SG4 gives orthorhombic SrCsI$_{3}$ [Cmcm] (remark: doubtful: it includes the strain energy of another functional's geometry) a ΔH$_{f}$ of -1.73 eV atom⁻¹.

r2SCAN predicts that tetragonal IrBaN [P4$_{2}$/mmc] has a ΔH$_{f}$ of -0.66 eV atom⁻¹.

WC gives orthorhombic W$_{3}$Ta [Immm] (remark: doubtful: it includes the strain energy of another functional's geometry) a ΔH$_{f}$ of -0.09 eV atom⁻¹.

r2SCAN gives trigonal IrAgTeO$_{6}$ [P$\bar{3}$1c] a ΔH$_{f}$ of -0.78 eV atom⁻¹.